Calculations on the Pt-Cu-Zn compound PtCu6Zn2 [C2/m] with r2SCAN meta-GGA yield a ⟨V_Bader⟩(Pt) of 18.4 Å^3, a ⟨V_Bader⟩(Cu) of 11.7 Å^3 and a ⟨V_Bader⟩(Zn) of 11.2 Å^3.
Calculations on the Lu-Mn compound LuMn2 [Cmcm] with r2SCAN meta-GGA yield a ⟨V_Bader⟩(Lu) of 16.4 Å^3 and a ⟨V_Bader⟩(Mn) of 19.2 Å^3.
With r²SCAN+rVV10, we obtain for Sr3InP3 (strontium indium phosphide) [Pnma] a ⟨V_Bader⟩(Sr) of 20.0 Å^3, a ⟨V_Bader⟩(In) of 21.2 Å^3 and a ⟨V_Bader⟩(P) of 36.8 Å^3.
Calculations on the La-Pd-Cu-Al compound LaPd4Cu2Al [R-3m] with r2SCAN meta-GGA yield a ⟨V_Bader⟩(La) of 21.3 Å^3, a ⟨V_Bader⟩(Pd) of 19.8 Å^3, a ⟨V_Bader⟩(Cu) of 13.2 Å^3 and a ⟨V_Bader⟩(Al) of 6.1 Å^3.
Calculations on C14H14Cl2CoN4 [P21] with r²SCAN+rVV10 yield a ⟨V_Bader⟩(Co) of 11.9 Å^3, a ⟨V_Bader⟩(C) of 10.2 Å^3, a ⟨V_Bader⟩(N) of 11.3 Å^3, a ⟨V_Bader⟩(H) of 6.2 Å^3 and a ⟨V_Bader⟩(Cl) of 33.8 Å^3.
Calculations on Hg(ClO4)2·6H2O [P-3m1] with r²SCAN+rVV10 yield a ⟨V_Bader⟩(Hg) of 18.7 Å^3, a ⟨V_Bader⟩(H) of 2.1 Å^3, a ⟨V_Bader⟩(Cl) of 5.4 Å^3 and a ⟨V_Bader⟩(O) of 16.0 Å^3.
Calculations on PPdS4 [P-1] with r²SCAN+rVV10 yield a ⟨V_Bader⟩(Pd) of 21.0 Å^3, a ⟨V_Bader⟩(P) of 10.0 Å^3 and a ⟨V_Bader⟩(S) of 27.7 Å^3.
With r²SCAN+U, we obtain for CuMgPt2O6 [Cmmm] a ⟨V_Bader⟩(Cu) of 11.1 Å^3, a ⟨V_Bader⟩(Mg) of 5.0 Å^3, a ⟨V_Bader⟩(Pt) of 13.0 Å^3 and a ⟨V_Bader⟩(O) of 11.0 Å^3.
With r2SCAN meta-GGA, we obtain for Li6Sr3Nb2O11 [Pmma] a ⟨V_Bader⟩(Li) of 3.0 Å^3, a ⟨V_Bader⟩(Sr) of 15.8 Å^3, a ⟨V_Bader⟩(Nb) of 9.6 Å^3 and a ⟨V_Bader⟩(O) of 15.5 Å^3.
Calculations on Cu2F5 (copper fluoride) [C2/c] with r2SCAN meta-GGA yield a ⟨V_Bader⟩(Cu) of 7.8 Å^3 and a ⟨V_Bader⟩(F) of 12.4 Å^3.
Calculations on BaCuAmSe3 [Cmcm] with r²SCAN+rVV10 yield a ⟨V_Bader⟩(Ba) of 26.8 Å^3, a ⟨V_Bader⟩(Cu) of 14.6 Å^3, a ⟨V_Bader⟩(Am) of 20.6 Å^3 and a ⟨V_Bader⟩(Se) of 31.8 Å^3.
With r²SCAN+rVV10, we obtain for Cu2MgSbSe4 [I-42m] a ⟨V_Bader⟩(Cu) of 15.4 Å^3, a ⟨V_Bader⟩(Mg) of 6.9 Å^3, a ⟨V_Bader⟩(Sb) of 26.6 Å^3 and a ⟨V_Bader⟩(Se) of 32.7 Å^3.
With r²SCAN+rVV10, we obtain for BaP2 [C2/m] a ⟨V_Bader⟩(Ba) of 29.3 Å^3 and a ⟨V_Bader⟩(P) of 32.9 Å^3.
With r2SCAN meta-GGA, we obtain for the Sc-Ni-Pt compound Sc4NiPt5 [C2/m] a ⟨V_Bader⟩(Sc) of 10.3 Å^3, a ⟨V_Bader⟩(Ni) of 13.1 Å^3 and a ⟨V_Bader⟩(Pt) of 23.7 Å^3.
With r2SCAN meta-GGA, we obtain for the Sr-In-Ga compound Sr5In4Ga [P4/mmm] a ⟨V_Bader⟩(Sr) of 21.7 Å^3, a ⟨V_Bader⟩(In) of 44.3 Å^3 and a ⟨V_Bader⟩(Ga) of 39.4 Å^3.
With r2SCAN meta-GGA, we obtain for La3Ir2B2N3 [I4/mmm] a ⟨V_Bader⟩(La) of 19.5 Å^3, a ⟨V_Bader⟩(Ir) of 17.5 Å^3, a ⟨V_Bader⟩(B) of 4.9 Å^3 and a ⟨V_Bader⟩(N) of 15.9 Å^3.
With r²SCAN+U, we obtain for FOV [Pmn21] a ⟨V_Bader⟩(V) of 8.2 Å^3, a ⟨V_Bader⟩(O) of 12.8 Å^3 and a ⟨V_Bader⟩(F) of 12.0 Å^3.
With r2SCAN meta-GGA, we obtain for the Sr-Pd-Ga compound Sr2Pd3Ga [P63/mmc] a ⟨V_Bader⟩(Sr) of 18.0 Å^3, a ⟨V_Bader⟩(Pd) of 23.0 Å^3 and a ⟨V_Bader⟩(Ga) of 18.2 Å^3.
Calculations on YbNiIr [Imma] with r2SCAN meta-GGA yield a ⟨V_Bader⟩(Yb) of 14.2 Å^3, a ⟨V_Bader⟩(Ni) of 13.5 Å^3 and a ⟨V_Bader⟩(Ir) of 20.5 Å^3.
Calculations on the V-Co-Au compound V2Co2Au [P4/mbm] with r2SCAN meta-GGA yield a ⟨V_Bader⟩(V) of 9.7 Å^3, a ⟨V_Bader⟩(Co) of 12.8 Å^3 and a ⟨V_Bader⟩(Au) of 18.8 Å^3.
Calculations on the Fe-Ru-Ga compound Fe2RuGa [F-43m] with r2SCAN meta-GGA yield a ⟨V_Bader⟩(Fe) of 11.2 Å^3, a ⟨V_Bader⟩(Ru) of 16.7 Å^3 and a ⟨V_Bader⟩(Ga) of 12.0 Å^3.
With r2SCAN meta-GGA, we obtain for Y3Mg8 [R-3m] a ⟨V_Bader⟩(Y) of 25.4 Å^3 and a ⟨V_Bader⟩(Mg) of 24.0 Å^3.
Calculations on the Sc-Zr-In compound Sc5ZrIn4 [P4/mmm] with r2SCAN meta-GGA yield a ⟨V_Bader⟩(Sc) of 14.1 Å^3, a ⟨V_Bader⟩(Zr) of 32.0 Å^3 and a ⟨V_Bader⟩(In) of 30.9 Å^3.
With r2SCAN meta-GGA, we obtain for SrNiGe (strontium nickel germanide) [C2/m] a ⟨V_Bader⟩(Sr) of 20.5 Å^3, a ⟨V_Bader⟩(Ni) of 18.4 Å^3 and a ⟨V_Bader⟩(Ge) of 29.0 Å^3.